Simulation summary

## SrIrSb in Pnma
r²SCAN results
mean Bader charge (Sr): 1.34 e
mean Bader charge (Ir): -1.29 e
mean Bader charge (Sb): -0.05 e

## Li₂CuO₂ in Immm
r²SCAN+U results
electrons per atom (filled shells, Cu 3d): 9.2
band centre from the valence band top (filled shells, Cu 3d): -4.00 eV
electrons per atom (filled shells, O 2p): 5.3
band centre from the valence band top (filled shells, O 2p): -2.93 eV

## Ce(PO₄)Cl in C2/m
r²SCAN results
energy above hull: 0.0 meV/atom
cohesive energy: 5.70 eV/atom
density: 4.23 g/cm³

## Tl2CaMnCl6 in R-3
r²SCAN+U+rVV10 results
distance to the next valence band of its spin: 0.00 eV